Simulation summary

Crystal & Space group & Functional & Result \\
\hline
TiVMnFe & P4mm & PBEsol & unit cell volume (Z = 1) 47.64 Å³ \\
hcp Al & - & SCAN+rVV10 & unit cell volume 32.56 Å³; number of atoms in the cell 2 \\